Simulation summary

PBEsol run on ⅔ CF3 + ⅓ As on Ge(111) at −1.5% strain finished: energy of grafting = 0.462 eV per site
LDA run on CH3-grafted silicon (111) with an applied strain of +3% finished: energy of grafting = 0.283 eV per site